DFT results

At the BEEF-vdW level, TaSn3SSe7 (Pm, No. 6) shows a unit cell volume (12 atoms) of 344.8 Å³.

According to r2SCAN meta-GGA, rutile-type iridium oxide has a unit cell volume of 63.66 Å³, a number of atoms in the cell of 6 and a volume per atom of 10.61 Å³.

At the DFT (PBEsol) level, MnPbO3 (R-3, No. 148) shows a volume of the unit cell (hexagonal axes, Z = 6) of 450.2 Å³.

According to HSE06 hybrid DFT, TlZnScSe3 (R3m, No. 160) has a unit cell volume (hexagonal axes) of 457.6 Å³, a number of formula units Z of 3 and a volume per atom of 25.42 Å³.

According to r2SCAN meta-GGA, beta-tungsten monoboride (Cmcm, No. 63) has a unit cell volume (Z = 4) of 82.80 Å³ and a volume per atom of 10.35 Å³.

At the DFT (PBEsol) level, Sr2HgH6 (I4/mmm, No. 139) shows a volume of the unit cell of 224.7 Å³, a number of formula units Z of 2 and a volume per atom of 12.48 Å³.

At the r2SCAN meta-GGA level, Zr2CO (R3m, No. 160) shows a volume of the conventional unit cell (hexagonal axes, 12 atoms) of 153.6 Å³ and a volume per atom of 12.80 Å³.

At the r²SCAN+rVV10 level, ZnIn2SnO6 (Ibca, No. 73) shows a unit cell volume of 981.6 Å³ and a number of formula units Z of 8.

At the DFT-LDA level, TiPd2 (I4/mmm) shows a unit-cell volume of 87.10 Å³ and a number of atoms in the cell of 6.

According to MACE-MPA-0 (machine-learned potential), SrIrIn2 (Cmcm, No. 63) has a cell volume V (Z = 4) of 397.8 Å³.

At the HSEsol level, K2CrO4 (Pnma) shows a unit-cell volume of 455.0 Å³ and a number of formula units Z of 4.

At the DFT (PBE) level, CuPt-ordered InGaP2 shows a cell volume (hexagonal axes) of 283.5 Å³ and a number of formula units Z of 3.